Computed values

Calculations on Mg3Cu5 (Amm2) with PET-MAD-S 1.6 (machine-learned potential) yield a cell volume V of 228.6 Å³ and a number of atoms in the cell of 16.

Calculations on SrCu2S2 (P-3m1) with r2SCAN meta-GGA yield a cell volume V of 92.76 Å³, a number of atoms in the cell of 5 and a volume per atom of 18.55 Å³.

With r2SCAN meta-GGA, we obtain for molybdenum diarsenide (#12) a cell volume V of 203.5 Å³ and a number of atoms in the cell of 12.

Calculations on PdIn2 (#140) with r²SCAN+rVV10 yield a cell volume V of 243.6 Å³ and a number of atoms in the cell of 12.

With DFT (PBEsol), we obtain for KLa2CuTeS3 (#63) a cell volume V (Z = 4) of 880.3 Å³.

Calculations on CsLuBeTe3 (Cmcm) with r²SCAN+rVV10 yield a cell volume V of 807.4 Å³ and a number of atoms in the cell of 24.

Calculations on CrFeCoPb (#216) with HISS (remark: doubtful) yield a cell volume V (16 atoms) of 285.9 Å³ and a volume per atom of 17.87 Å³.

With r²SCAN+rVV10, we obtain for BiSbP2S2 (#1) a cell volume V (Z = 1) of 160.5 Å³.

With DFT (PBEsol), we obtain for cadmium metastannate (#12) a cell volume V of 276.2 Å³ and a number of atoms in the cell of 20.

Calculations on ordered Zr0.5Ti1.5Mo3Cr (#160) with MACE-MPA-0 (machine-learned potential) yield a cell volume V (hexagonal axes) of 588.5 Å³ and a number of atoms in the cell of 36.

With r2SCAN meta-GGA, we obtain for TaCo2Al5 (I4/mmm) a cell volume V of 215.8 Å³ and a number of formula units Z of 2.

With DFT (PBEsol), we obtain for zincblende zinc sulfide (#216) a cell volume V of 153.6 Å³, a number of formula units Z of 4 and a volume per atom of 19.20 Å³.

Calculations on scheelite-type potassium pertechnetate with MACE-MPA-0 (machine-learned potential) yield a cell volume V (24 atoms) of 451.4 Å³.

Calculations on AuAg (#166) with DFT (PBEsol) yield a cell volume V (hexagonal axes, Z = 3) of 100.6 Å³.

With PET-OMat-S (machine-learned potential), we obtain for Ca4PtAu (#123) a cell volume V of 180.3 Å³ and a number of formula units Z of 1.

Calculations on WVS2Se2 (#156) with r²SCAN+D3(BJ) yield a cell volume V of 113.8 Å³, a number of formula units Z of 1 and a volume per atom of 18.97 Å³.

Calculations on Ba7HfN6 (Pbcn) with r2SCAN meta-GGA yield a cell volume V of 1301 Å³, a number of atoms in the cell of 56 and a volume per atom of 23.23 Å³.

Calculations on CsPdTe (#62) with r2SCAN meta-GGA yield a cell volume V of 443.2 Å³ and a number of atoms in the cell of 12.

With rVV10, we obtain for HfSn2Se6 (#12) a cell volume V (18 atoms) of 482.5 Å³ and a volume per atom of 26.81 Å³.

With rev-vdW-DF2, we obtain for Ge2TeSe (#160) a cell volume V (hexagonal axes) of 304.8 Å³ and a number of formula units Z of 3.

Calculations on Li2Na2ZrS3Se (P1) with DFT (PBEsol) (remark: doubtful: it relaxed to a cell whose proportions differ from the given one's by over 8%) yield a cell volume V (Z = 1) of 228.6 Å³.

Calculations on AlPd3 (R-3m) with DFT (PBEsol) yield a cell volume V (hexagonal axes, Z = 3) of 171.1 Å³.

With r2SCAN meta-GGA, we obtain for Ca18B7N7F36 (#143) a cell volume V (68 atoms) of 883.3 Å³ and a volume per atom of 12.99 Å³.

Calculations on NbRuZn2 (#123) with DFT (PBEsol) yield a cell volume V of 57.98 Å³, a number of atoms in the cell of 4 and a volume per atom of 14.50 Å³.